Calculated properties

RhPt$_2$NaO$_6$ (R3) by DFT (r2SCAN) -> volume 13.9 Å³ per atom
MoNbSe$_2$Te$_2$ (P$\bar{6}$m2) by vdW-DF-cx -> volume 23.3 Å³ per atom
MgPt2Zn (P4/mmm) by DFT (r2SCAN) -> density 13.46 g/cm³, cohesive energy 4.41 eV/atom, states at Fermi level 0.216 per eV per atom
SnP$_2$S (Pmn2$_1$) by optB86b-vdW -> magnetic moment 0.00 μB per atom
LiBC2N4 (Pc) by DFT (r2SCAN) -> formation energy -0.18 eV per atom
Sr3Ge2As4 (C2/c) by r²SCAN+rVV10 -> magnetic moment 0.00 μB per atom
ReCsI$_2$Cl$_2$ (C2/c) by DFT (r2SCAN) -> largest atomic moment 2.35 μB, magnetisation 0.00 T, lead of parallel spins over the best other order -39 meV per magnetic atom
CuSr$_2$O$_2$Br$_2$ (I4/mmm) by PBE+D3(BJ)+U -> calculated band gap 0.00 eV